Q: What does mBEEF give for zinc-blende cadmium(II) selenide?
A: The calculated band gap Eg is 1.22 eV.
In the lab, it shows a band gap of 1.7 eV (sphalerite, 300 K, direct).